{"compound": "Th3P4-type La3Se4", "method": "DFT (PBE)", "cell volume V [Å³]": 752.9, "number of atoms in the cell": 28}
{"compound": "tetragonal SnSi6C", "space_group": "#111", "method": "BLYP", "conventional cell volume (8 atoms) [Å³]": 159.1, "volume per atom [Å³]": 19.89}
{"compound": "orthorhombic Sn2SeTe", "space_group": "#59", "method": "r²SCAN+SOC", "conventional cell volume [Å³]": 238.0, "number of atoms in the cell": 8, "volume per atom [Å³]": 29.75}
{"compound": "cubic Zn2Sr", "space_group": "#227", "method": "DFT (PBEsol)", "unit-cell volume [Å³]": 519.5, "number of formula units Z": 8}
{"compound": "monoclinic La3Ni3Si", "space_group": "#12", "method": "r2SCAN meta-GGA", "unit-cell volume (Z = 4) [Å³]": 615.2}
{"compound": "trigonal V2Mn4Al3", "space_group": "#164", "method": "r2SCAN meta-GGA", "unit-cell volume [Å³]": 125.2, "number of atoms in the cell": 9}
{"compound": "orthorhombic Mo3W5Cr", "space_group": "#44", "method": "HSE06 hybrid DFT", "conventional cell volume (18 atoms) [Å³]": 273.9}
{"compound": "cubic LiMgRhAu", "space_group": "#216", "method": "r2SCAN meta-GGA", "unit cell volume (16 atoms) [Å³]": 232.0}
{"compound": "tetragonal Hf2Pt2InSb", "space_group": "#122", "method": "r²SCAN+D3(BJ)", "cell volume (24 atoms) [Å³]": 505.6, "volume per atom [Å³]": 21.06}
{"compound": "monoclinic cobalt monogermanide", "method": "MACE-MPA-0 (machine-learned potential)", "cell volume V (16 atoms) [Å³]": 211.5, "volume per atom [Å³]": 13.22}
{"compound": "diamond cubic silicon", "method": "r2SCAN meta-GGA", "unit cell volume (8 atoms) [Å³]": 161.0, "volume per atom [Å³]": 20.12}
{"compound": "orthorhombic PtSi2", "space_group": "#58", "method": "HSE06 hybrid DFT", "unit-cell volume [Å³]": 94.54, "number of formula units Z": 2}